Simulation summary

Zn₃Rh₄Mn (space group No. 47) | r²SCAN | μ_0M_s 0.44 T | electron spin polarisation at εF 31 %
AmOS (space group No. 64) | r²SCAN | S 3p PDOS per atom integrated over occupied states 4.2 | centroid of the occupied S 3p PDOS (E_VBM = 0) -3.68 eV
C5H5O3N (space group P-1) | r2SCAN+rVV10 | computed Eg (direct) 3.79 eV
AlMgCa₂ (space group No. 123) | r²SCAN | Ca 3d projected DOS at the Fermi level (states/eV per Ca atom) 0.43 | Al 3p projected DOS at the Fermi level (states/eV per Al atom) 0.73
TiCa₂O₄ (space group No. 70), neutral O vacancy, 28-atom cell, chemical potentials of the pure elements | r²SCAN | energy of formation 6.30 eV
Mn₃Ge (space group No. 221), uud state | r2SCAN+SOC | magnetic moment 0.36 μB per atom [measured: Mn3Ge (D0_22, I4/mmm): saturation moment per atom 0.23 μB (298 K, composition Mn3.4Ge)]
PdBa₂ (space group No. 186) | r2SCAN+rVV10 | hyperbolic bandwidth 0.00 eV | average interband contribution to Im(ε) in the 800–2500 nm range 22
ordered Cd₀.₅Hg₀.₅S₀.₂₅Se₀.₇₅ (space group No. 156), neutral antisite S on the Se sublattice (site 1 of 3), 32-atom cell, chemical potentials of the pure elements | MACE-MPA-0 (machine-learned potential) | energy of formation 0.05 eV
CuGaAs2Se2 (space group Cm) | r²SCAN | modulus of elasticity in shear 19 GPa | Young's modulus of elasticity 51 GPa
Ca3Ga2O6 (space group I4/mmm), holes | r2SCAN + spin-orbit coupling | highest power factor normalised by the relaxation time at 600 K with a Seebeck coefficient of magnitude no less than 100 microvolts per K 16 ×10¹⁰ W/(m K² s)
ordered ZrPtS₁.₅Se₂.₅ (space group No. 6) | r2SCAN+rVV10 | mass per unit volume 6.556 g cm⁻³ | average nearest-neighbour interatomic distance 2.533 Å | a 6.387 Å | b lattice parameter 3.689 Å | unit cell dimension c 11.44 Å | β (conventional cell) 90.04 deg
TiC contact, (111) face, on the (0001̄) face of 4H-SiC, with platinum on titanium sites at the interface, 3.05×10¹⁴/cm² | r²SCAN (remark: a lone dopant may differ; an idealized interface; this method failed its lab check on Si and Ge) | energy change on moving the impurity from the main interface site to a substitutional Si site in the second atomic plane of 4H-SiC 0.07 eV | relative energy when substituting for Ti in the first TiC atomic layer (main interface site = 0) 0.00 eV | E(Ti site, TiC atomic layer 3) − E(main interface site) 0.85 eV | energy at the Ti site in bulk TiC relative to the main interface site 0.65 eV
PtRhMnTi (space group No. 216) | r²SCAN | on-site magnetic moment m_Ti 0.24 Bohr magnetons | on-site magnetic moment m_Mn 4.07 Bohr magnetons | on-site magnetic moment m_Rh 0.60 Bohr magnetons | on-site magnetic moment m_Pt 0.30 Bohr magnetons
kotoite (Mg₃B₂O₆), holes | HSE06 + spin-orbit coupling | thermopower at 600 K for a doping level of 1e+18 cm⁻³ 843 μV/K | thermopower at 600 K for a doping level of 1e+19 cm⁻³ 644 μV/K | thermopower at 600 K for a doping level of 1e+20 cm⁻³ 446 μV/K | thermopower at 600 K for a doping level of 1e+21 cm⁻³ 252 μV/K
hexagonal WC(101̄0) grown on hexagonal Ru(101̄0) | r2SCAN+rVV10 | work of separation 5.42 J m⁻² | d_min (film–substrate) 1.90 Å | Φ(WC) − Φ(Ru) 0.848 eV
BiSc(BO3)2 (space group R-3) | r²SCAN | maximum polar-mode LO frequency ωLO 1354 cm⁻¹
Sc3NiPd2Ga3 (space group P-62m) | r²SCAN | modulus of elasticity in shear 39.6 GPa | Young's modulus of elasticity 107 GPa | Poisson's ratio σ 0.35 | mass per unit volume 6.86 g cm⁻³ | bulk modulus 117 GPa | universal elastic anisotropy (AU) 1.2
AuIrCa₂N (space group No. 123) | r²SCAN | free-carrier plasma energy without interband screening 5.16 eV | smallest principal value of unscreened ħω_p 3.26 eV | lowest volume plasmon energy Ep 13.45 eV | LSPR quality factor −ε′/ε″ (λ = 633 nm) 0.44 | solar absorptance αs (opaque) 42 %
Mg5ZnIn2 (space group I4/mmm) | r²SCAN | free-carrier plasma energy without interband screening 7.85 eV | smallest principal value of unscreened ħω_p 6.82 eV | lowest volume plasmon energy Ep 11.44 eV | LSPR quality factor −ε′/ε″ (λ = 633 nm) 2.3 | solar absorptance αs (opaque) 13 % | T_vis of a 10 nm film 18 %
AlIrSc₂ (space group No. 123) | r²SCAN | bare plasma frequency ωpl 4.47 eV | √⟨v_F²⟩ 5.21 ×10⁵ m/s | ρ0 × λ 14.0 ×10⁻¹⁶ Ω m² | ωp,min 3.71 eV | largest principal value of ωp 4.80 eV | figure of merit ρλ along the optimal transport axis 12.1 ×10⁻¹⁶ Ω m²
Ca₂BiO₆As (space group No. 36) | r2SCAN with independent particles and HSE06's gap, at 589 nm | birefringence at 589 nm (if below the direct band gap) 0.094 | refractive index n at 589 nm (below the direct band gap) 1.92
CuRbS (space group No. 139), I4̄m2 before relaxation | GGA-PBEsol | ε(0) 6.4
ordered Cu₃Ta₀.₅Nb₀.₅Se₄ (space group No. 216), substitutional Ti impurity at the Ta site, at the allowed chemical potentials that minimize its formation energy | r2SCAN with HSE06 band edges (remark: further charges may be stable) | formation energy at the VBM for charge state -1 0.82 eV
SnCa₂O₄ (space group No. 55), Sn interstitial, at the allowed chemical potentials that minimize its formation energy | r2SCAN with HSE06 band edges (remark: further charges may be stable) | formation energy at the VBM for charge state +4 -5.65 eV | formation energy at the VBM for charge state +3 -3.14 eV | formation energy at the VBM for charge state +1 2.77 eV | formation energy at the VBM for charge state 0 6.14 eV | formation energy at the VBM for charge state -1 9.99 eV